Computed values

Compound  Space group  Method  Superconducting temperature at other mu star (0.10) [K]  Superconducting temperature at other mu star (0.16) [K]
CoCaSi  P4/nmm  r2SCAN  0.00  0.00